GdCd11O7NS4 (space group P1) was studied in r2SCAN meta-GGA (remark: the magnetic order is undecided), where its net moment per formula unit equals 7.00 μB.
TlAlTe2 (space group I4/mcm, no. 140) was studied in r²SCAN+rVV10, where its net magnetic moment equals 0.00 μB/formula unit.
Within r2SCAN meta-GGA, YNiSi3 (space group Cmmm, no. 65) is found to have a magnetic moment per formula unit of 0.00 μB.
Within r²SCAN+rVV10, CsNaBa2Hg2Se2S2F2 (space group C2/m, no. 12) is found to have a total spin moment of 0.00 μB/formula unit.